Nb₄W₅ [No. 164] was studied in DFT-PBEsol, where its conventional cell volume (Z = 1) equals 147.5 Å³.

Within DFT-PBEsol, Nb₂NiAl₃ [No. 194] is found to have a conventional cell volume (Z = 2) of 175.4 Å³.

Within DFT-r2SCAN, Ba4Bi2O [I4mm] is found to have a conventional cell volume (14 atoms) of 530.2 Å³.

MnO3Cl [Cmc21] was studied in MACE-MPA-0+D3(BJ) (machine-learned potential) (remark: doubtful: it relaxed to a cell whose proportions differ from the given one's by over 8%), where its conventional cell volume (Z = 4) equals 389.4 Å³ and its volume per atom equals 19.47 Å³.

ordered Sr₀.₇₅Ca₀.₂₅S [No. 123] was studied in DFT-PBEsol, where its conventional cell volume equals 204.8 Å³ and its number of atoms in the cell equals 8.

Within DFT-r2SCAN, Hf₂Co₆B [No. 225] is found to have a conventional cell volume (Z = 4) of 419.4 Å³.

C₂₆H₁₂N₄S₂ [No. 2] was studied in r2SCAN+rVV10, where its conventional cell volume equals 474.8 Å³ and its number of formula units Z equals 1.

Within DFT-PBEsol, Fe3Ni [Fm-3m] is found to have a conventional cell volume of 177.5 Å³, a number of atoms in the cell of 16 and a volume per atom of 11.10 Å³.